Simulation summary

Crystal & Symmetry & Theory & Result \\
\hline
Ni₃Fe & No. 139 & optB86b-vdW & unit cell volume (Z = 2) 86.50 Å³; volume per atom 10.81 Å³ \\
ordered PbHgS₀.₅Se₁.₅ & No. 156 & PET-MAD-S 1.6 (machine-learned potential) & unit cell volume 267.2 Å³; number of atoms in the cell 8; volume per atom 33.40 Å³ \\